First-principles data

crystal, space group, case, theory, remark, average distance from the dopant atom to the nearest neighboring atom [Å]
CuSeO4, P-1, "F-on-O substitution (FO) (site 2 of 4), 1 in 24", r2SCAN, doubtful: a label or description may not fit the structure that was computed, 1.834